First-principles data

Within HSE, K2Se5 (C2/m, #12) is found to have a volume of the conventional unit cell of 416.1 Å³ and a number of atoms in the cell of 14.